cubic Rb2PdF6 [Fm-3m] was studied in DFT-r2SCAN, where its total spin moment per formula unit equals 0.00 μB.